Simulation summary

r²SCAN+rVV10 run on C₈H₁₄N₂O₉Sr (C2/c, monoclinic) finished: electrons per atom (filled shells, H 1s) = 0.5, band centre from the valence band top (filled shells, H 1s) = -5.55 eV
DFT (r2SCAN) run on As₂NbRh (Pnma, orthorhombic) finished: electrons per atom (filled shells, Nb 4d) = 4.4, band centre from the Fermi level (filled shells, Nb 4d) = -2.81 eV, electrons per atom (filled shells, Rh 4d) = 8.3, band centre from the Fermi level (filled shells, Rh 4d) = -2.86 eV, electrons per atom (filled shells, As 4s) = 1.5, band centre from the Fermi level (filled shells, As 4s) = -11.84 eV
DFT (r2SCAN) run on Ru₄Sc₃Zr (R-3m, rhombohedral) finished: electrons per atom (filled shells, Sc 3d) = 1.8, band centre from the Fermi level (filled shells, Sc 3d) = -1.82 eV, electrons per atom (filled shells, Zr 4d) = 2.9, band centre from the Fermi level (filled shells, Zr 4d) = -2.32 eV, electrons per atom (filled shells, Ru 4d) = 7.5, band centre from the Fermi level (filled shells, Ru 4d) = -1.79 eV
DFT (r2SCAN) run on AgAuHfZr (P4mm, tetragonal) finished: electrons per atom (filled shells, Hf 5d) = 3.1, band centre from the Fermi level (filled shells, Hf 5d) = -2.07 eV, electrons per atom (filled shells, Zr 4d) = 3.1, band centre from the Fermi level (filled shells, Zr 4d) = -1.63 eV, electrons per atom (filled shells, Ag 4d) = 9.7, band centre from the Fermi level (filled shells, Ag 4d) = -5.39 eV
DFT (r2SCAN) run on AgCaInLa (F-43m, cubic) finished: electrons per atom (filled shells, In 5s) = 1.4, band centre from the Fermi level (filled shells, In 5s) = -5.30 eV, electrons per atom (filled shells, In 5p) = 2.7, band centre from the Fermi level (filled shells, In 5p) = -1.19 eV
DFT (r2SCAN) run on LaYRu (P-62m) finished: electrons per atom (filled shells, La 5d) = 2.1, band centre from the Fermi level (filled shells, La 5d) = -1.95 eV, electrons per atom (filled shells, La 4f) = 0.2, band centre from the Fermi level (filled shells, La 4f) = -1.49 eV, electrons per atom (filled shells, Y 4d) = 1.9, band centre from the Fermi level (filled shells, Y 4d) = -1.89 eV
DFT (r2SCAN) run on BO₉WY₃ (P6₃, hexagonal) finished: electrons per atom (filled shells, Y 4d) = 1.1, band centre from the valence band top (filled shells, Y 4d) = -2.61 eV, electrons per atom (filled shells, W 5d) = 3.0, band centre from the valence band top (filled shells, W 5d) = -4.07 eV, electrons per atom (filled shells, B 2p) = 1.0, band centre from the valence band top (filled shells, B 2p) = -4.28 eV
DFT (r2SCAN) run on Au₄CaLaZn₂ (P4/mmm, tetragonal) finished: electrons per atom (filled shells, La 5d) = 2.6, band centre from the Fermi level (filled shells, La 5d) = -2.98 eV, electrons per atom (filled shells, La 4f) = 0.2, band centre from the Fermi level (filled shells, La 4f) = -2.59 eV, electrons per atom (filled shells, Au 5d) = 9.7, band centre from the Fermi level (filled shells, Au 5d) = -4.66 eV
r²SCAN+rVV10 run on Ba₆Te₅ (C2/m, monoclinic) finished: electrons per atom (filled shells, Ba 5p) = 6.0, band centre from the Fermi level (filled shells, Ba 5p) = -14.86 eV, electrons per atom (filled shells, Te 5s) = 1.9, band centre from the Fermi level (filled shells, Te 5s) = -11.63 eV, electrons per atom (filled shells, Te 5p) = 5.4, band centre from the Fermi level (filled shells, Te 5p) = -3.34 eV
DFT (r2SCAN) run on CuFe₅ (Cmmm, orthorhombic) finished: electrons per atom (filled shells, Fe 3d) = 6.8, band centre from the Fermi level (filled shells, Fe 3d) = -2.49 eV, electrons per atom (filled shells, Cu 3d) = 9.7, band centre from the Fermi level (filled shells, Cu 3d) = -3.44 eV
DFT (r2SCAN) run on Mg2Rh3Ga (Cmmm) finished: electrons per atom (filled shells, Rh 4d) = 8.7, band centre from the Fermi level (filled shells, Rh 4d) = -2.03 eV, electrons per atom (filled shells, Ga 4s) = 1.1, band centre from the Fermi level (filled shells, Ga 4s) = -7.00 eV, electrons per atom (filled shells, Ga 4p) = 2.3, band centre from the Fermi level (filled shells, Ga 4p) = -3.46 eV
DFT (r2SCAN) run on LaCuAlSi2 (I-4m2) finished: electrons per atom (filled shells, Al 3p) = 2.0, band centre from the Fermi level (filled shells, Al 3p) = -4.80 eV, electrons per atom (filled shells, Si 3p) = 3.0, band centre from the Fermi level (filled shells, Si 3p) = -3.68 eV
r²SCAN+U run on As₂BaFeO₈ (C2, monoclinic) finished: electrons per atom (filled shells, Ba 5p) = 6.0, band centre from the valence band top (filled shells, Ba 5p) = -10.37 eV, electrons per atom (filled shells, Fe 3d) = 5.6, band centre from the valence band top (filled shells, Fe 3d) = -5.59 eV, electrons per atom (filled shells, As 4s) = 0.5, band centre from the valence band top (filled shells, As 4s) = -8.22 eV
DFT (r2SCAN) run on Ag₃GeS₂Se₂ (C2, monoclinic) finished: electrons per atom (filled shells, Ag 4d) = 9.8, band centre from the Fermi level (filled shells, Ag 4d) = -3.45 eV, electrons per atom (filled shells, Ge 4s) = 1.3, band centre from the Fermi level (filled shells, Ge 4s) = -10.05 eV, electrons per atom (filled shells, Ge 4p) = 2.2, electrons per atom (filled shells, Se 4p) = 4.6
DFT (r2SCAN) run on LaPt₂Si₂ (P2₁/c, monoclinic) finished: electrons per atom (filled shells, La 5d) = 2.3, band centre from the Fermi level (filled shells, La 5d) = -3.01 eV, electrons per atom (filled shells, La 4f) = 0.2, band centre from the Fermi level (filled shells, La 4f) = -2.37 eV, electrons per atom (filled shells, Pt 5d) = 8.9, band centre from the Fermi level (filled shells, Pt 5d) = -4.22 eV
DFT (r2SCAN) run on Li₂O₄Os (P-1, triclinic) finished: electrons per atom (filled shells, Os 5d) = 5.1, band centre from the valence band top (filled shells, Os 5d) = -5.43 eV, electrons per atom (filled shells, O 2p) = 4.9, band centre from the valence band top (filled shells, O 2p) = -4.17 eV
DFT (r2SCAN) run on C₃Mo₂Pr₂ (P2₁/c, monoclinic) finished: electrons per atom (filled shells, Pr 5d) = 2.1, electrons per atom (filled shells, Mo 4d) = 5.0, band centre from the Fermi level (filled shells, Mo 4d) = -3.29 eV, electrons per atom (filled shells, C 2p) = 3.1, band centre from the Fermi level (filled shells, C 2p) = -3.70 eV
DFT (r2SCAN) run on BiNi₅Si (P4/mmm, tetragonal) finished: electrons per atom (filled shells, Ni 3d) = 8.9, band centre from the Fermi level (filled shells, Ni 3d) = -2.03 eV, electrons per atom (filled shells, Si 3p) = 3.2, band centre from the Fermi level (filled shells, Si 3p) = -4.47 eV, electrons per atom (filled shells, Bi 6s) = 1.7, band centre from the Fermi level (filled shells, Bi 6s) = -12.43 eV
DFT (r2SCAN) run on Ge₄NiRh₃Y₂ (P-4m2, tetragonal) finished: electrons per atom (filled shells, Ge 4s) = 1.3, band centre from the Fermi level (filled shells, Ge 4s) = -9.69 eV, electrons per atom (filled shells, Ge 4p) = 2.9, band centre from the Fermi level (filled shells, Ge 4p) = -3.90 eV
DFT (r2SCAN) run on Tl2RhF5 (C2/c) finished: electrons per atom (filled shells, Tl 6s) = 1.8, band centre from the valence band top (filled shells, Tl 6s) = -3.20 eV, electrons per atom (filled shells, Tl 6p) = 0.5, band centre from the valence band top (filled shells, Tl 6p) = -4.22 eV, electrons per atom (filled shells, Rh 4d) = 7.1, band centre from the valence band top (filled shells, Rh 4d) = -2.06 eV
DFT (r2SCAN) run on M-GdO₄Ta finished: electrons per atom (filled shells, Gd 5d) = 1.1, band centre from the valence band top (filled shells, Gd 5d) = -2.83 eV, electrons per atom (filled shells, Gd 4f) = 7.1, band centre from the valence band top (filled shells, Gd 4f) = -2.00 eV, electrons per atom (filled shells, Ta 5d) = 2.4, band centre from the valence band top (filled shells, Ta 5d) = -3.41 eV
DFT (r2SCAN) run on Mg3Ag3Au2 (Pmmm) finished: electrons per atom (filled shells, Ag 4d) = 9.9, band centre from the Fermi level (filled shells, Ag 4d) = -5.15 eV, electrons per atom (filled shells, Au 5d) = 9.8, band centre from the Fermi level (filled shells, Au 5d) = -4.89 eV
DFT (r2SCAN) run on Ge₂Ir₂Pr (P4/nmm, tetragonal) finished: electrons per atom (filled shells, Ge 4p) = 2.7, band centre from the Fermi level (filled shells, Ge 4p) = -3.96 eV
DFT (r2SCAN) run on HfTiIrPd (F-43m) finished: electrons per atom (filled shells, Pd 4d) = 9.2, band centre from the Fermi level (filled shells, Pd 4d) = -4.09 eV
r²SCAN+rVV10 run on Br₆Pb₂Sr (C2/m, monoclinic) finished: electrons per atom (filled shells, Pb 6s) = 2.0, band centre from the valence band top (filled shells, Pb 6s) = -6.15 eV, electrons per atom (filled shells, Pb 6p) = 1.4, electrons per atom (filled shells, Br 4p) = 5.5, band centre from the valence band top (filled shells, Br 4p) = -1.38 eV
DFT (r2SCAN) run on Pd₃Se₈ (R-3, rhombohedral) finished: electrons per atom (filled shells, Pd 4d) = 8.9, band centre from the Fermi level (filled shells, Pd 4d) = -3.67 eV, electrons per atom (filled shells, Se 4p) = 4.2, band centre from the Fermi level (filled shells, Se 4p) = -4.08 eV
DFT (r2SCAN) run on Ga₃La₃Ni (C2/m, monoclinic) finished: electrons per atom (filled shells, Ga 4s) = 1.2, band centre from the Fermi level (filled shells, Ga 4s) = -6.03 eV, electrons per atom (filled shells, Ga 4p) = 2.2, band centre from the Fermi level (filled shells, Ga 4p) = -1.68 eV
DFT (r2SCAN) run on CoCrNi₃ (P2₁/m, monoclinic) finished: electrons per atom (filled shells, Cr 3d) = 5.1, band centre from the Fermi level (filled shells, Cr 3d) = -2.36 eV, electrons per atom (filled shells, Co 3d) = 7.7, band centre from the Fermi level (filled shells, Co 3d) = -2.90 eV, electrons per atom (filled shells, Ni 3d) = 8.8, band centre from the Fermi level (filled shells, Ni 3d) = -2.33 eV
DFT (r2SCAN) run on Sc4C2Se (Cmcm) finished: electrons per atom (filled shells, Sc 3d) = 1.8, band centre from the Fermi level (filled shells, Sc 3d) = -2.58 eV, electrons per atom (filled shells, C 2p) = 3.5, band centre from the Fermi level (filled shells, C 2p) = -2.35 eV, electrons per atom (filled shells, Se 4p) = 4.7, band centre from the Fermi level (filled shells, Se 4p) = -5.06 eV
DFT (r2SCAN) run on picromerite (K₂Mg(SO₄)₂·6H₂O) finished: electrons per atom (filled shells, K 3p) = 6.0, band centre from the valence band top (filled shells, K 3p) = -10.95 eV, electrons per atom (filled shells, H 1s) = 0.4, band centre from the valence band top (filled shells, H 1s) = -6.72 eV, electrons per atom (filled shells, S 3p) = 1.2, band centre from the valence band top (filled shells, S 3p) = -5.52 eV
r²SCAN+rVV10 run on C₁₈H₃₆B₂₀Cu₂ (P-1, triclinic) finished: electrons per atom (filled shells, H 1s) = 0.8, band centre from the valence band top (filled shells, H 1s) = -4.80 eV
DFT (r2SCAN) run on F₆NaPbY (P4₂nm, tetragonal) finished: electrons per atom (filled shells, Pb 6s) = 1.9, band centre from the valence band top (filled shells, Pb 6s) = -4.12 eV, electrons per atom (filled shells, Pb 6p) = 0.6, band centre from the valence band top (filled shells, Pb 6p) = -3.21 eV, electrons per atom (filled shells, Y 4d) = 1.0, band centre from the valence band top (filled shells, Y 4d) = -3.05 eV